Computed values

Formula  Symmetry  Case  Method  Remark  Result
Zn2CuRh  P4/mmm, No. 123  -  r2SCAN  -  electronic density of states at the Fermi level N(EF) 0.20 per eV per atom
Ag2Te4O11  P-1  holes  r²SCAN+SOC  The holes are so heavy that they may hop rather than move in bands, which the calculation assumes  (PF/τ)_max (300 K) 4.6 ×10¹⁰ W/(m K² s); (PF/τ)_max (600 K) 4.3 ×10¹⁰ W/(m K² s); (PF/τ)_max (900 K) 4.3 ×10¹⁰ W/(m K² s)